{"formula": "GeS₂", "sg": "I4̄2d", "xc": "r2SCAN meta-GGA", "conventional cell volume [Å³]": 290.5, "number of formula units Z": 4}
{"formula": "EuMgSi₂O₆", "sg": "C2/c", "xc": "r2SCAN meta-GGA", "unit-cell volume (Z = 4) [Å³]": 461.6, "volume per atom [Å³]": 11.54}
{"formula": "ZrHf3Si4", "sg": "Pm", "xc": "r2SCAN meta-GGA", "volume of the conventional unit cell (8 atoms) [Å³]": 136.6}
{"formula": "Ca2TiSnO6", "sg": "P4/mmm", "xc": "MACE-MPA-0 (machine-learned potential)", "unit cell volume (Z = 1) [Å³]": 126.1}
{"formula": "Mn₂FeNi", "sg": "P4/mmm", "xc": "optB88-vdW", "unit cell volume [Å³]": 46.97, "number of atoms in the cell": 4}
{"formula": "O-phase Ti₂NbAl", "xc": "r2SCAN meta-GGA", "cell volume V (Z = 4) [Å³]": 268.0}
{"formula": "Pb2HfSnO6", "sg": "Amm2", "xc": "MACE-MPA-0 (machine-learned potential)", "conventional cell volume (Z = 2) [Å³]": 288.4}
{"formula": "NbAs₂", "sg": "C2/m", "xc": "r²SCAN+rVV10", "conventional cell volume (Z = 4) [Å³]": 216.6}
{"formula": "CuCo₁₁O₁₆", "sg": "P2/m", "xc": "r²SCAN+U", "unit cell volume (28 atoms) [Å³]": 266.3}
{"formula": "Mn₃Co₄Ge₂", "sg": "P3̄m1", "xc": "DFT (PBEsol)", "cell volume V [Å³]": 102.0, "number of atoms in the cell": 9, "volume per atom [Å³]": 11.34}
{"formula": "zinc-blende ZnTe", "xc": "DFT (PBE)", "volume of the conventional unit cell (Z = 4) [Å³]": 236.0}
{"formula": "Pb₃ZrTi₂O₉", "sg": "Pmm2", "xc": "r2SCAN meta-GGA", "volume of the unit cell (Z = 1) [Å³]": 204.1, "volume per atom [Å³]": 13.61}